* Al2B2N3Sb (space group P-6m2, No. 187): optB88-vdW volume of the unit cell (8 atoms) 115.3 Å³
* CsMgIrCl6 (space group P312, No. 149): HSEsol unit cell volume 263.7 Å³, number of atoms in the cell 9, volume per atom 29.30 Å³
* rock-salt RuH: DFT-r2SCAN cell volume 62.58 Å³, number of formula units Z 4
* BaMnNiP2 (space group I-4m2, No. 119): DFT-r2SCAN conventional cell volume (Z = 2) 180.7 Å³